With r2SCAN + SOC, we obtain for La2CoSe (Cmcm) a mL(Co) with spins along the a direction of 0.071 Bohr magnetons and a m_orb(Co) for M ∥ c of 0.073 Bohr magnetons.
Calculations on CoRh5Ga4 (P4/mmm) with r2SCAN + SOC yield a m_orb(Co) for M ∥ c of 0.099 Bohr magnetons and a mL(Co) with spins along the a direction of 0.088 Bohr magnetons.
Calculations on YCo2Zn10 (Fmmm) with r2SCAN + SOC yield an orbital magnetic moment of yttrium with spins along the b axis of -0.001 Bohr magnetons, an orbital magnetic moment of cobalt with spins along the b axis of 0.073 Bohr magnetons and a mL(Co) with spins along the a direction of 0.068 Bohr magnetons.
With r2SCAN + SOC, we obtain for NiPd2 (C2/m) an orbital magnetic moment of nickel with spins along the b axis of 0.061 Bohr magnetons.
Calculations on Ti2CrPd (P4/mmm) with r2SCAN + SOC yield a m_orb(Ti) for M ∥ c of 0.000 Bohr magnetons, a m_orb(Cr) for M ∥ c of -0.006 Bohr magnetons and a mL(Ti) with spins along the a direction of -0.003 Bohr magnetons.
Calculations on Ac2CoFeO6 (P4/mmm) with r2SCAN + SOC yield a m_orb(Co) for M ∥ [−0.06 0 1] of 0.015 Bohr magnetons, a m_orb(Fe) for M ∥ [−0.06 0 1] of 0.023 Bohr magnetons, an orbital magnetic moment of cobalt with spins along the b axis of 0.010 Bohr magnetons and an orbital magnetic moment of iron with spins along the b axis of 0.022 Bohr magnetons.
Calculations on Y2CoNiC (P4/mmm) with r2SCAN + SOC yield a m_orb(Co) for M ∥ c of 0.041 Bohr magnetons.
With r2SCAN + SOC, we obtain for Hf2Mn2Ga (P4/mbm) an orbital magnetic moment of manganese with spins along [110] of -0.016 Bohr magnetons.
With r2SCAN + SOC, we obtain for Y2FeCuC (P4/mmm) a m_orb(Cu) for M ∥ c of -0.003 Bohr magnetons and a mL(Cu) with spins along the a direction of -0.001 Bohr magnetons.
With r2SCAN + SOC, we obtain for RbMnRuCl6 (P312) a m_orb(Mn) for M ∥ [0.43 0 1] of 0.003 Bohr magnetons, a m_orb(Ru) for M ∥ [0.43 0 1] of 0.115 Bohr magnetons, a m_orb(Cl) for M ∥ [0.43 0 1] of -0.003 Bohr magnetons, an orbital magnetic moment of manganese with spins along [120] of 0.003 Bohr magnetons, an orbital magnetic moment of ruthenium with spins along [120] of 0.119 Bohr magnetons and an orbital magnetic moment of chlorine with spins along [120] of -0.002 Bohr magnetons.
Calculations on KEuHgBi (F-43m) with r2SCAN + SOC yield a mL(Eu) with spins along the a direction of -0.093 Bohr magnetons and a mL(Hg) with spins along the a direction of -0.007 Bohr magnetons.
With r2SCAN + SOC, we obtain for Ni5Cu2Zn (I4/mmm) a m_orb(Cu) for M ∥ c of 0.003 Bohr magnetons and a mL(Cu) with spins along the a direction of 0.001 Bohr magnetons.
Calculations on Ti3V (Fm-3m) with r2SCAN + SOC yield an orbital magnetic moment of vanadium with spins along the b axis of -0.023 Bohr magnetons and an orbital magnetic moment of vanadium with spins along [1 0 −1] of -0.023 Bohr magnetons.
Calculations on ZrFeZn2 (Cmcm) with r2SCAN + SOC yield a m_orb(Zr) for M ∥ c of -0.002 Bohr magnetons and a m_orb(Fe) for M ∥ c of 0.054 Bohr magnetons.
Calculations on VCoRuSi (F-43m) with r2SCAN + SOC yield a mL(V) with spins along the a direction of -0.004 Bohr magnetons, a mL(Co) with spins along the a direction of 0.030 Bohr magnetons and a mL(Ru) with spins along the a direction of -0.009 Bohr magnetons.
Calculations on VS (Cmcm) with r2SCAN + SOC yield an orbital magnetic moment of vanadium with spins along the b axis of -0.019 Bohr magnetons and a mL(V) with spins along the a direction of -0.019 Bohr magnetons.